PBEsol run on SbI (P63/mmc) finished: atomic volume = 29.5 Å3/atom